DFT results

Bi2RhSr6 (space group P-62m) was studied in r²SCAN+rVV10, where its hull distance equals 56 meV atom⁻¹, its E_coh per atom equals 3.17 eV atom⁻¹, its total DOS at the Fermi energy equals 0.48 per eV per atom, its band-structure Sommerfeld coefficient γ_band equals 10.17 mJ/(mol K²) and its D_calc equals 5.40 g/cm³. Within PBEsol+DMFT, Mo3Rh (space group Pm-3n) is found to have a Sommerfeld coefficient γ of 15.012 mJ/(mol K²). Co2GaAl (space group Fm-3m) was studied in PBEsol, where its minimum optical phonon frequency ω_min at the Γ point (imaginary modes negative) equals 229.2 1/cm, its directionally averaged linear coefficient of thermal expansion (CTE) at 300 K equals 10.23 ppm/°C, its Grüneisen coefficient at a temperature of 300 K equals 1.845, its C_p at 300 K equals 92.00 J/(mol K) and its standard entropy at 298.15 K equals 100.20 J/(mol K). Within PBEsol+DMFT, trimanganese carbide (Mn3C) (space group Pnma) is found to have a Sommerfeld coefficient γ of 15.540 mJ/(mol K²). Pt8Rh (space group I4/mmm) was studied in PBEsol+DMFT, where its Sommerfeld coefficient γ equals 49.770 mJ/(mol K²). AgSn4P6O24 (space group P-1) was studied in r2SCAN, where its heat capacity C_v at 50 K equals 98 J/(mol K), its heat capacity C_v at 100 K equals 242 J/(mol K), its heat capacity C_v at 200 K equals 444 J/(mol K), its heat capacity C_v at 298 K equals 570 J/(mol K), its heat capacity C_v at 600 K equals 752 J/(mol K) and its heat capacity C_v at 1000 K equals 822 J/(mol K). Within r²SCAN+rVV10, Sr3As (space group R-3m) is found to have a hull distance of 108 meV atom⁻¹, an E_coh per atom of 2.98 eV atom⁻¹, a total DOS at the Fermi energy of 0.48 per eV per atom, a band-structure Sommerfeld coefficient γ_band of 4.56 mJ/(mol K²) and a D_calc of 2.94 g/cm³. PdCu5 (space group Cmmm) was studied in r2SCAN, where its hull distance equals 2 meV atom⁻¹, its E_coh per atom equals 3.99 eV atom⁻¹, its total DOS at the Fermi energy equals 0.29 per eV per atom, its band-structure Sommerfeld coefficient γ_band equals 4.08 mJ/(mol K²) and its D_calc equals 9.72 g/cm³.